{"compound": "SrIrCl6", "space_group": "C2/m", "method": "r²SCAN+rVV10", "m(Ir) [μB]": 0.49}
{"compound": "V5Sb4", "space_group": "I4/m", "method": "DFT (r2SCAN)", "m(Sb) [μB]": -0.13}